First-principles data

Crystal & Symmetry & Case & Method & Result \\
\hline
FrLiCdO2 & C2/m & - & r2SCAN with spin–orbit coupling & valence spin splitting 0.00 meV; valence spin splitting coefficient α 0.00 eV Å; conduction spin splitting 0.00 meV; conduction spin splitting coefficient α 0.00 eV Å \\
K2CaZrSe4 & P2/m & at 600 K & r2SCAN+rVV10 & frequency below which heat is carried (50%) 60 cm-1; frequency below which heat is carried (90%) 131 cm-1 \\